First-principles data

- AgAuSn₄ in I4̄m2: DFT (r2SCAN) mean Bader charge on silver atoms -0.30 e, mean Bader charge on gold atoms -0.77 e, mean Bader charge on tin atoms 0.27 e
- ScZrS₃ in P6̄c2: DFT (r2SCAN) mean Bader charge on scandium atoms 1.78 e, mean Bader charge on zirconium atoms 1.98 e, mean Bader charge on sulfur atoms -1.25 e
- Sc2MgCoC in P4/mmm: DFT (r2SCAN) mean Bader charge on scandium atoms 1.39 e, mean Bader charge on magnesium atoms 0.87 e, mean Bader charge on cobalt atoms -1.04 e, mean Bader charge on carbon atoms -1.77 e
- full-Heusler Mn₂TiSi: DFT (r2SCAN) mean Bader charge on manganese atoms -0.27 e, mean Bader charge on titanium atoms 1.17 e, mean Bader charge on silicon atoms -0.63 e